Compound & Symmetry & Case & Method & Calculated smallest direct gap [eV] \\
\hline
ordered BiSbS$_{0.5}$Se$_{0.5}$Te$_2$ & Cm, No. 8 & - & HSE06+D3(BJ) & 0.822 \\
ordered MgS$_{0.5}$Se$_{0.5}$ & R$\bar{3}$m & at p = 5 GPa & WC & 2.894 \\
RhAsTe & P2$_1$3 & at the lattice parameters of RhAsSe & MS-B86bl & 0.885 \\
MgCdGe$_2$P$_4$ & I$\bar{4}$ & at the lattice parameters of MgCdSi$_2$P$_4$ & HISS & 2.214 \\